Calculations on Ti6Fe7Zn5 in P-3m1 with r²SCAN yield an atomic volume of 13.9 Å³ per atom.

Calculations on Zn3Ga13 in Cm with r²SCAN yield a d_NN(Ga–Ga) of 2.67 angstrom, a d_NN(Zn–Zn) of 2.69 angstrom and a closest Zn–Ga contact distance of 2.70 angstrom.

With r²SCAN, we obtain for AgPtAuF6 in P-31c an electric field gradient (EFG) V_zz at silver nuclei of 5.64 ×10²¹ V/m², a (V_xx − V_yy)/V_zz at the Ag site of 0.00, an electric field gradient (EFG) V_zz at fluorine nuclei of 20.4 ×10²¹ V/m² and a (V_xx − V_yy)/V_zz at the F site of 0.30.

Calculations on TlMnScBr6 in P-31c with r2SCAN+U+rVV10 yield an electric field gradient (EFG) V_zz at thallium nuclei of -2.98 ×10²¹ V/m², a (V_xx − V_yy)/V_zz at the Tl site of 0.00, an electric field gradient (EFG) V_zz at manganese nuclei of -0.123 ×10²¹ V/m², a (V_xx − V_yy)/V_zz at the Mn site of 0.00, a Mn NQCC (absolute value) of 0.978 MHz and a highest Mn NQR frequency of 0.293 MHz.

Calculations on C28H24O4S4 in P-1 with r2SCAN+rVV10 shifted to the HSE06 gap yield a real part of the refractive index at 589 nm with the electric field 13° off the b axis of 1.72, a refractive index at 589 nm for light polarized at 39° to a of 1.93 and a n (λ = 589 nm, E at 21° to c) of 2.08.

Calculations on P63mc GaN(10-10) on P4/ncc Sr3SiO5(110) with r2SCAN+rVV10 with HSE06 band edges yield a valence band step from Sr3SiO5 to GaN of 0.141 eV and a conduction band step from Sr3SiO5 to GaN of -2.27 eV.

Calculations on Y2CoRh in P4/mmm with r2SCAN with spin–orbit coupling yield a magnetocrystalline anisotropy constant of -0.25 MJ/m³ and a magnetocrystalline anisotropy energy of -0.12 meV per magnetic atom.

Calculations on Ag3VO4 in C2/c with r²SCAN yield a m_h at 28° to the (001) plane normal of 0.74 m_e, a hole mass along the b-axis of 2.5 m_e and a m_h at 28° to [100] of 3.0 m_e.

Calculations on BaAu2Al3 in C2/m with r²SCAN yield a calculated band gap in the presence of spin-orbit coupling of 0.00 eV.

With r²SCAN, we obtain for Hf-site Be in amorphous HfO2 (mean over sites) (remark: the same calculation in HSE06 failed its lab check; a learned potential made the glass) a (0/-) level relative to the valence band maximum of 1.42 eV, a (-/2-) level relative to the valence band maximum of 0.65 eV and a (0/2-) level relative to the valence band maximum of 1.03 eV.

With r²SCAN, we obtain for As-site Ge in Fr3Cu3As2 in R-3m (1 in 8) a substitution energy of 1.68 eV.

With r²SCAN, we obtain for Sn2Ge3S2Te3 in Cm (+0.5% uniaxial strain along [100]) a lowest Γ-point phonon frequency excluding acoustic modes (imaginary reported as negative) of 34.86 cm^-1.

With r²SCAN, we obtain for Sr2Cu4GeAs3 in P-4m2 an optical absorption per unit volume of a small spherical particle in water between 400 and 700 nm of 18 μm²/μm³ and an optical absorption per unit volume of a small spherical particle in water between 700 and 1350 nm of 8.8 μm²/μm³.

Calculations on an In-on-Ga antisite in CuPt-type InGaP2 (in the growth that favours it most) with r2SCAN with HSE06 band edges (remark: Its formation energy is below zero at every Fermi level, so either the crystal takes up this defect in bulk, or a competing phase that would limit it isn't listed) yield a defect formation energy with E_F halfway between the VBM and CBM of -0.15 eV.

Calculations on C14H14Br4O5 in P-1 with r2SCAN+rVV10 yield an effective mass of electrons of 8.00 m_e.

Calculations on Tl2U3O8(IO3)4 in P-1 with r2SCAN shifted to the HSE06 gap yield a long-wavelength refractive index of 1.98, an ε_inf of 3.94, a refractive index n (λ = 589 nm) of 2.04, a zero-frequency electronic birefringence Δn(0) of 0.153, an optical birefringence at 589 nm of 0.155 and an Abbe number (ν_d) of 25.

Calculations on PdPtF6 in P21/c with r²SCAN yield a C46 of -2.2 GPa.

With r²SCAN, we obtain for AuZn4 in I4/m a ρλ figure of merit along the worst transport axis of 10.3 ×10⁻¹⁶ Ω m².

Calculations on Zr5Nb2 in I4/mmm with r²SCAN yield a density ρ of 6.99 g/cm3.

Calculations on MnGa2S4 in Pm with r²SCAN yield a formation energy from the elements of -0.87 eV per atom.

Calculations on K5CmO5 in C2/m with r2SCAN shifted to the HSE06 gap yield a calculated onset energy in excess of the band gap E_g of 0.44 eV, a photon energy hν at the 10 per micron onset of direct absorption of 4.22 eV, a direct contribution to the absorption coefficient at 589 nm of 6.0 per μm and a photovoltaic efficiency limit of a 0.5 μm film from direct optical transitions of 15.9 %.

Calculations on LaMgCu2Al in I-4m2 with r²SCAN yield a ρλ figure of merit along the worst transport axis of 14.3 ×10⁻¹⁶ Ω m².

With r2SCAN with spin–orbit coupling, we obtain for mobile holes (h⁺) in BiRhO3 in Pnma (remark: The undoped crystal's own electrons and holes change the coefficient by 10 μV/K or more up to 10¹⁹ per cm³ at 600 K and up to 10²⁰ at 900 K, and the second set's often at heavier doping and lower temperature too. Those values, of which some even have their sign reversed, hang on the gap, and on giving electrons and holes the same relaxation time. r2SCAN usually makes a gap too narrow. HSE06 gives these bands a gap of 1.65 eV) a S at carrier concentration 1e+18 cm⁻³ and T = 900 K of -57 μV/K, a S at carrier concentration 1e+19 cm⁻³ and T = 900 K of 37 μV/K, a S at carrier concentration 1e+20 cm⁻³ and T = 900 K of 349 μV/K and a S at carrier concentration 1e+21 cm⁻³ and T = 900 K of 210 μV/K.

With r2SCAN+rVV10, we obtain for amorphous HfScAlON (24.2 at.% Hf, 10.6 at.% Sc, 3 at.% Al, 48.5 at.% O and 13.7 at.% N) (remark: a learned potential made the glass; this method failed its lab check; its conductivities tend to be low) a harmonic (Allen-Feldman) thermal conductivity at 100 K of 0.388 W m⁻¹ K⁻¹, a harmonic (Allen-Feldman) thermal conductivity at 150 K of 0.546 W m⁻¹ K⁻¹, a harmonic (Allen-Feldman) thermal conductivity at 200 K of 0.667 W m⁻¹ K⁻¹, a harmonic (Allen-Feldman) thermal conductivity at 250 K of 0.756 W m⁻¹ K⁻¹, a harmonic (Allen-Feldman) thermal conductivity at 400 K of 0.900 W m⁻¹ K⁻¹ and a harmonic (Allen-Feldman) thermal conductivity at 500 K of 0.944 W m⁻¹ K⁻¹.